- Nb$_{10}$AgAu (#12): MACE-MPA-0 (machine-learned potential) lowest optical phonon frequency at Γ (imaginary shown as negative) -50.97 cm^-1
- Si7C (Amm2), +1.12% shear strain between [100] and [001]: Tersoff (force field) lowest optical phonon frequency at Γ (imaginary shown as negative) 180.8 cm^-1